Within r2SCAN meta-GGA, the Ti3O3N2 (100) surface in Cmcm (Ti3O3N2-terminated, with Ti3O3N2 beneath, from the bulk band edges) is found to have a valence band maximum below the vacuum level of 5.94 eV.
the BaLa2NiO5 (011) surface in Immm (terminated by a half-occupied layer of Ba, with O beneath, from the bulk band edges) was studied in r²SCAN+U, where its valence band maximum below the vacuum level equals 3.05 eV.
Within r²SCAN+rVV10, the anti-Ruddlesden–Popper Ca4Bi2O (001) surface (Ca-terminated, with Bi beneath, from the bulk band edges) is found to have a valence band maximum below the vacuum level of 3.92 eV.
Within r2SCAN meta-GGA, the Cu4SnP10 (02-21) surface in R3m (terminated by a half-occupied layer of P, with Sn, 3 P and CuP3 beneath, from the bulk band edges) is found to have a valence band maximum below the vacuum level of 5.16 eV.
the TiSn2O6 (110) surface in P4_2/mnm was studied in r2SCAN meta-GGA, where its valence band maximum below the vacuum level equals 7.70 eV.
The (100) surface of FeF3 in Pm-3m (ending in half a plane of F over FeF2, from the bulk band edges) was studied in r²SCAN+U, where its valence band maximum below the vacuum level equals 10.83 eV.
Within HSE06 hybrid DFT, the Al2AsP (001) surface in P-4m2 (terminated by a half-occupied layer of Al, with As beneath, from the bulk band edges) is found to have a valence band maximum below the vacuum level of 5.73 eV.
the GaB2As2Sb (100) surface in Imm2 (7.1-Å-thick slab) was studied in r²SCAN+SOC, where its valence band maximum below the vacuum level equals 4.74 eV.
the RbCl2 (100) surface in I4/mmm (11.2-Å-thick slab) was studied in r²SCAN+SOC, where its valence band maximum below the vacuum level equals 5.74 eV.
Within HSE06 hybrid DFT, the (11-1) surface of tilasite (CaMg(AsO4)F) (Ca-terminated, with O beneath, from the bulk band edges) is found to have a valence band maximum below the vacuum level of 7.28 eV.
Within r2SCAN meta-GGA, the BaLa2FeS5 (101) surface in I4/mcm (terminated by a half-occupied layer of S, with La beneath, from the bulk band edges) is found to have a valence band maximum below the vacuum level of 4.25 eV.
Within GGA-PBEsol, the (11-20) surface of Pb4CdS3Se2 in R3m (6.2 Å film) (remark: doubtful: the cell's symmetry or starting geometry may have kept it from a lower structure) is found to have a valence band maximum below the vacuum level of 4.66 eV.
The (11-1) surface of Cu2InGaTe2Se2 in C2 (ending in Cu over Te, from the bulk band edges) was studied in r²SCAN+rVV10, where its valence band maximum below the vacuum level equals 4.85 eV.
the rhombohedral GST124 (0001) surface (Te-terminated, with Sb beneath, from the bulk band edges) was studied in r²SCAN+rVV10, where its valence band maximum below the vacuum level equals 4.57 eV.
the Bi4B6O15 (001) surface in C2/c was studied in r2SCAN meta-GGA, where its valence band maximum below the vacuum level equals 7.00 eV.
the YWN3 (11-1) surface in C2/c (W-terminated, with YN beneath, from the bulk band edges) was studied in r2SCAN meta-GGA, where its valence band maximum below the vacuum level equals 3.65 eV.
Within HSEsol, the Mg2CdHgSe4 (11-20) surface in P3m1 (8.6-Å-thick slab) is found to have a valence band maximum below the vacuum level of 6.39 eV.
the C10H12MnN2O6 (010) surface in C2/c (terminated by 2 H (out of O2H2), with 2 O (out of O2H2) and 2 H beneath, from the bulk band edges) was studied in HSE06 hybrid DFT, where its valence band maximum below the vacuum level equals 6.52 eV.
Within HSE06 hybrid DFT, the mullite-type Bi2Ga2Al2O9 (100) surface (Bi-terminated, with Ga beneath, from the bulk band edges) is found to have a valence band maximum below the vacuum level of 5.56 eV.
Within r2SCAN meta-GGA, the beta-YF3-type gadolinium trifluoride (010) surface (10.4-Å-thick slab) is found to have a valence band maximum below the vacuum level of 9.31 eV.
the BaCa2Se3 (10-12) surface in P-3m1 (BaCa2Se3-terminated, with BaCa2Se3 beneath, from the bulk band edges) was studied in r²SCAN+rVV10, where its valence band maximum below the vacuum level equals 4.69 eV.
Within r²SCAN+rVV10, the GeAs2Se4 (0001) surface in R-3m is found to have a valence band maximum below the vacuum level of 5.37 eV.
Within r2SCAN meta-GGA, the K3Ta3O6(BO3)2 (0001) surface in P-62m is found to have a valence band maximum below the vacuum level of 5.78 eV.
A freestanding sheet of SnI2O6F2 in P2_1 (1L nanosheet) was studied in r²SCAN+D3(BJ), where its valence band maximum below the vacuum level equals 7.65 eV.
Within r²SCAN+rVV10, the tin sesquisulfide (001) surface in P2_1/m (S-terminated, with Sn beneath, from the bulk band edges) is found to have a valence band maximum below the vacuum level of 5.63 eV. In the lab, Sn2S3 (Pnma) shows a surface ionisation energy of 4.66 eV (single crystal, 300 K, XPS).
the Ba6Ni5O15 (10-11) surface in R32 (O-terminated, with BaO beneath, from the bulk band edges) was studied in r²SCAN+U, where its valence band maximum below the vacuum level equals 4.52 eV.
Within GGA-PBEsol, the (100) surface of Ag2GeSSe2 in Cmc21 (6.1 Å film) is found to have a valence band maximum below the vacuum level of 5.45 eV.
Within HSE06 hybrid DFT, the Ba3BPS7 (001) surface in Pnma (terminated by 2 S, with P beneath, from the bulk band edges) is found to have a valence band maximum below the vacuum level of 6.23 eV.
Within HSE06 hybrid DFT, the (001) surface of Cs3(HSeO4)(SeO4) in P2_1/m (O-terminated, with Cs beneath, from the bulk band edges) is found to have a valence band maximum below the vacuum level of 7.20 eV.
the diamond cubic silicon (100) surface in Fd-3m was studied in r²SCAN+rVV10, where its valence band maximum below the vacuum level equals 5.14 eV. Experimentally, the (100) surface of Si (Fd-3m) has a surface ionisation energy of 5.3 eV (diamond, single crystal, (100) face, clean 2x1 reconstructed surface).
The (010) surface of Li2TeS3 in P21/c (5.7 Å film) was studied in GGA-PBEsol, where its valence band maximum below the vacuum level equals 4.95 eV.
Within r2SCAN meta-GGA, the (0001) surface of rhombohedral Al4C3 in R-3m is found to have a valence band maximum below the vacuum level of 4.13 eV.